| formula | space group | case | theory | mean lattice contribution to the thermal conductivity at 300 K with all elements monoisotopic (Boltzmann equation, HSE06) [W/(m K)] | relative contribution of four-phonon processes to the scattering of heat-carrying modes at 300 K, from the Boltzmann transport equation with HSE06 [%] | phonon mean free path at 50% cumulative lattice thermal conductivity at 300 K (BTE, HSE06) [nm] |
|---|---|---|---|---|---|---|
| orthorhombic GaTi$_3$Ge$_3$TaO$_{16}$ | Cmmm, #65 | temperature: 300 | HSE | 8.44 | 8.0 | 30.5 |